First-principles data

Formula; Symmetry; Case; Theory; Valence band maximum below the vacuum level [eV]
Ga2NP (110) surface; #26; slab thickness = 9.1 Å; GGA-PBEsol; 5.38